Calculated properties

crystal & space group & system & functional & result \\
\hline
Sc$_2$ZnGa$_9$ & P4/mmm & - & r2SCAN meta-GGA & width of hyperbolic range 0.00 eV; mean interband ε2 from 800 to 2500 nm 81 \\
Re$_3$B$_4$ & P6$_3$/mmc & (10$\bar{1}$0) slab & DFT (PBEsol) & work function 5.01 eV \\
Zr2TaAl & P4/mmm & - & r2SCAN meta-GGA & resistivity times mean free path along worst axis 24.3 ×10⁻¹⁶ Ω m² \\
Ba$_2$LaTaO$_6$ & P2$_1$/c & (010) slab, O-terminated, with O and Ba$_2$LaTaO$_2$ beneath, from the bulk band edges & HSE06 hybrid DFT & surface electron affinity 1.31 eV \\